Computed values

DFT (r2SCAN) predicts that rhombohedral BaZn(CO₃)₂ in R3̄c has a cell volume (hexagonal axes) of 744.0 Å³ and a number of atoms in the cell of 60.
r2SCAN+SOC predicts that cubic barium hexafluoropalladate(IV) in Fm3̄m has a cell volume (Z = 4) of 716.9 Å³.
PET-OMat-S (machine-learned potential) predicts that orthorhombic ordered Ta₀.₅Nb₀.₅MoP₂ in Pmm2 has a cell volume of 122.2 Å³ and a number of atoms in the cell of 8.
r2SCAN+D3 predicts that orthorhombic Rb₃(BF₄)(BH₄)₂ in Imm2 has a cell volume (36 atoms) of 521.3 Å³.
DFT (r2SCAN) gives trigonal dihafnium nitride in P3̄m1 a cell volume (Z = 1) of 46.50 Å³.
r2SCAN+rVV10 gives monoclinic CrBrCl in Cm a cell volume of 146.7 Å³ and a number of formula units Z of 2.
DFT-PBEsol predicts that cubic SrSnBr₆ in Fm3̄m has a cell volume (32 atoms) of 1408 Å³.
Stillinger-Weber (force field) predicts that trigonal CdZnTe₂ in P3m1 has a cell volume of 248.2 Å³, a number of formula units Z of 2 and a volume per atom of 31.02 Å³.
DFT-PBEsol gives TaMo2 in I4/mmm a cell volume of 96.17 Å³, a number of atoms in the cell of 6 and a volume per atom of 16.03 Å³.
DFT-PBE predicts that orthorhombic Eu₂CrMnSb₄ in Imm2 has a cell volume (Z = 2) of 412.5 Å³.
DFT (r2SCAN) predicts that tetragonal AgCd₂GaSe₄ in I4̄2m has a cell volume (16 atoms) of 429.4 Å³.
optB88-vdW gives perovskite potassium zinc trifluoride a cell volume of 68.75 Å³ and a number of formula units Z of 1.
DFT-PBEsol gives rhombohedral ordered Hg₀.₂Cd₀.₈S₀.₄Se₀.₆ in R3m a cell volume (hexagonal axes) of 805.5 Å³ and a number of atoms in the cell of 30.
DFT (r2SCAN) predicts that tetragonal Mn₂Pd₂Al in I4/mmm has a cell volume of 144.9 Å³, a number of atoms in the cell of 10 and a volume per atom of 14.49 Å³.
OFR2 predicts that cubic MnAg₂Sn in Fm3̄m has a cell volume (Z = 4) of 286.3 Å³.
DFT-PBEsol gives NaCl-type barium polonide a cell volume (Z = 4) of 355.3 Å³.
HSE06+D3 gives trigonal MgIn₂SnO₆ in P3̄m1 a cell volume of 128.5 Å³ and a number of formula units Z of 1.
DFT (r2SCAN) predicts that tetragonal MgNa₂SnSe₄ in I4̄ has a cell volume (Z = 2) of 470.9 Å³.
DFT (r2SCAN) predicts that CoGa4Al in I4/mcm has a cell volume (24 atoms) of 368.2 Å³.
DFT (r2SCAN) gives Mg4Au4GaHg3 in P-43m a cell volume of 262.0 Å³ and a number of atoms in the cell of 12.
DFT-PBE predicts that monoclinic Sr₂InSbN₄ in C2/m has a cell volume (Z = 2) of 238.7 Å³.
HSE06+D3 gives rhombohedral Sb₁₀Se₃ in R3̄m a cell volume (hexagonal axes, 39 atoms) of 1067 Å³ and a volume per atom of 27.37 Å³.
DFT-PBEsol gives cubic TiTaRe₄ in F4̄3m a cell volume (24 atoms) of 383.2 Å³ and a volume per atom of 15.97 Å³.
MS-B86bl predicts that hexagonal Ge₂Si in P6̄2m has a cell volume (9 atoms) of 159.1 Å³.
DFT-PBE gives rhombohedral HfNbC₂ in R3̄m a cell volume (hexagonal axes, 12 atoms) of 142.5 Å³.
DFT (r2SCAN) predicts that monoclinic KNb₂O₅ in P2₁/m has a cell volume of 251.8 Å³, a number of formula units Z of 2 and a volume per atom of 15.74 Å³.
BEEF-vdW gives monoclinic ordered SbSeI₀.₅Cl₀.₅ in C2/m a cell volume of 821.6 Å³, a number of atoms in the cell of 24 and a volume per atom of 34.23 Å³.
AM05 predicts that rhombohedral C₄Si in R3̄m has a cell volume (hexagonal axes, Z = 6) of 225.4 Å³.
DFT (r2SCAN) gives trigonal K₂PbSe₂ in P3̄m1 a cell volume (Z = 1) of 165.8 Å³.
DFT (r2SCAN) predicts that 1T-zirconium disulphide in P3̄m1 has a cell volume (Z = 1) of 72.00 Å³.
r2SCAN+rVV10 predicts that hexagonal CrMo₂N₆H₆ in P6₃/mcm has a cell volume of 232.2 Å³ and a number of atoms in the cell of 30.
MACE-MPA-0 (machine-learned potential) predicts that BaCu2O2 in I41/amd has a cell volume of 337.6 Å³ and a number of atoms in the cell of 20.